DFT results

r²SCAN predicts that monoclinic ordered Cs0.5Rb1.5MgPb (space group Pm, no. 6) (300 K) has a phonon frequency below which 50% of the heat is carried for a grain size of 100 nm of 24 cm⁻¹ and a phonon frequency below which 90% of the heat is carried for a grain size of 100 nm of 123 cm⁻¹.

HSE gives Ni on Al's site in amorphous Al3O3N (mean over sites) (remark: this method failed its lab check in oxides; a learned potential made the glass) an ε(0/−) − E_v of 1.61 eV and an E_c − ε(0/−) of 2.96 eV.

r2SCAN with spin–orbit coupling predicts that free carriers (electrons) in monoclinic GaO3Sc (space group C2/c, no. 15) has a (S²σ/τ)_max at T = 300 K of 5.5 ×10¹⁰ W/(m K² s), a (S²σ/τ)_max at T = 600 K of 14 ×10¹⁰ W/(m K² s) and a (S²σ/τ)_max at T = 900 K of 22 ×10¹⁰ W/(m K² s).

r²SCAN predicts that orthorhombic Si17Y10 (space group Imm2, no. 44) has an average net Bader charge per Y atom of 1.59 e and an average net Bader charge per Si atom of -0.93 e.

r²SCAN gives orthorhombic As2Pd3Pt (space group Cmc2_1, no. 36) a PDOS(E_F) of palladium 4d orbitals per eV per atom of Pd of 0.22, a PDOS(E_F) of platinum 5d orbitals per eV per atom of Pt of 0.25, a PDOS(E_F) of arsenic 4s orbitals per eV per atom of As of 0.056 and a PDOS(E_F) of arsenic 4p orbitals per eV per atom of As of 0.34.

r2SCAN+rVV10 gives orthorhombic CdGaSSb (space group Pca2_1, no. 29) a rigidity modulus of 25 GPa and a Young's modulus (Y) of 65 GPa.

r²SCAN predicts that CaPbCdO2Br2 (space group Cm) has an effective mass of electrons of 0.71 m₀.

r2SCAN+U+rVV10 gives triclinic C4H12Cu3Mo2N2O10 (space group P-1, no. 2) a stiffness matrix element C11 of 76.9 GPa, a stiffness matrix element C12 of 43.6 GPa, a stiffness matrix element C13 of 39.5 GPa, a stiffness matrix element C22 of 89.0 GPa, a stiffness matrix element C23 of 32.1 GPa and a stiffness matrix element C33 of 109 GPa.

r2SCAN+U gives tetragonal Mn2O7Sr3 (space group I4/mmm, no. 139) (600 K) a phonon frequency below which 50% of the heat is carried for a grain size of 100 nm of 107 cm⁻¹ and a phonon frequency below which 90% of the heat is carried for a grain size of 100 nm of 387 cm⁻¹.

r²SCAN predicts that V7W6 (space group R-3m) has a real part of the dielectric function at 633 nm of 7.9 and an absorptive part ε_2 of the complex permittivity for 633 nm light of 32.

HSE predicts that Hf2Al (space group I4/mmm) has a lowest zone-center optical phonon frequency (negative if imaginary) of 132.4 cm⁻¹.

r2SCAN+rVV10 with HSE06 band edges predicts that a film of KYS2(10-14) [R-3m] on GaAs(110) [F-43m] has a valence band offset ΔE_v (positive if lower in the substrate) of -1.57 eV and a conduction band offset ΔE_c (positive if lower in the substrate) of 0.380 eV.

r2SCAN with HSE06's shift gives melt-quenched amorphous GeTeS (atomic ratio Ge:Te:S = 22:15:63) (remark: a learned potential made the glass; this method failed a lab check: Tauc gap, between like materials) a calculated Tauc-plot optical bandgap of 1.785 eV.

r2SCAN+U predicts that rhombohedral Nb3O6Ti (space group R-3, no. 148) has a mean linear thermal expansivity at 1000 K of 6.4 ppm/K and a mean linear thermal expansivity at 1300 K of 6.5 ppm/K.

r²SCAN gives rhombohedral Mn6Ta7 (space group R-3m, no. 166) a density of states at the Fermi level with spin-orbit coupling of 0.82 per eV per atom and an E_coh (SOC) of 5.62 eV per atom.

r2SCAN+rVV10 with HSE06 band edges predicts that Fm-3m NaCl(100) on Amm2 BaTiO3(010), fit 2 has a valence band offset ΔE_v (positive if lower in the substrate) of -0.610 eV and a conduction band offset ΔE_c (positive if lower in the substrate) of 2.56 eV.

r2SCAN+U predicts that monoclinic Fe8O16Ti3 (space group Cc, no. 9) has a calculated direct gap E_g^dir of 1.03 eV.

r2SCAN+rVV10 predicts that the Na(110) [Im-3m]/NiMnSb(110) [F-43m] interface, lattice match 2 has a separation work of 1.31 J m-2, a minimum atom–atom distance between film and substrate of 3.07 Å and a contact potential difference (CPD) of -1.58 eV.

r2SCAN+rVV10 predicts that orthorhombic BaOSnTe (space group Pnma, no. 62) (600 K) has a phonon frequency below which 50% of the heat is carried for a grain size of 100 nm of 35 cm⁻¹ and a phonon frequency below which 90% of the heat is carried for a grain size of 100 nm of 99 cm⁻¹.

r2SCAN+SOC predicts that cubic Sb3Sc4Se (space group Pm-3m, no. 221) (at the lattice parameters of Sc4As3Se) has a density of states within about 0.2 eV of the Fermi energy of 0.239 states/eV per atom.

r²SCAN gives crystalline MoTaC2 on amorphous Al2O3 with 4.5 O/nm² between them (remark: a learned potential made the glass) a vacuum work function of the separated metal slab of 5.142 eV.

r2SCAN+D4 gives trigonal caesium hexafluorohafnate (space group P-3m1, no. 164) a frequency of the highest optical mode at Γ with LO–TO splitting of 582 cm⁻¹.

r²SCAN gives Ni2IrPdSi2 (space group P4mm) a bulk elastic modulus of 235 GPa.

r2SCAN with spin–orbit coupling predicts that cubic AlFe2Mo (space group Fm-3m, no. 225) has a m_orb(Fe) for M ∥ a of 0.048 Bohr magnetons.

r2SCAN+rVV10 with HSE06 band edges predicts that a film of TlBiTe2(10-14) [R-3m] on BN(110) [F-43m] has a valence band offset ΔE_v (positive if lower in the substrate) of 3.34 eV and a conduction band offset ΔE_c (positive if lower in the substrate) of -2.25 eV.

r²SCAN predicts that monoclinic As2Ga2Mg (space group P2/m, no. 10) has a product of resistivity and electron mean free path along the least favourable axis of 346 ×10⁻¹⁶ Ω m².

r²SCAN gives orthorhombic ordered InSn0.5Si0.5P2 (space group Fmm2, no. 42) a real part of the dielectric function at 633 nm of 7.2 and an absorptive part ε_2 of the complex permittivity for 633 nm light of 10.

HSE predicts that cubic BaLaO6Sc2 (space group Fm-3m, no. 225) has a lowest zone-center optical phonon frequency (negative if imaginary) of -213.5 cm⁻¹.

r²SCAN predicts that ZnGeF6 (space group R-3) has a max. principal κ_L (300 K, BTE, r2SCAN) of 7.05 W/(m·K).

r²SCAN gives tetragonal Hf2MoSb (space group P4/mmm, no. 123) a saturation magnetization of 0.038 T and a spin polarization ratio at the Fermi level of -1 %.

GGA-PBEsol gives monoclinic GdS4Ta (space group C2/c, no. 15) a heat of formation of -1.39 eV per atom.

r²SCAN gives tetragonal Na2OSb2Ti2 (space group I4/mmm, no. 139) a calculated band gap including spin-orbit coupling of 0.00 eV.